Computed values

Q: What does DFT-r2SCAN give for triclinic RuTe<sub>8</sub>S<sub>7</sub>O<sub>32</sub> (space group P1)?
A: The net moment per formula unit is 4.00 μB.

Task: estimate the r2SCAN+U result for Sr7Mn4O13 (space group P21/c).
Answer: net moment per formula unit 0.00 μB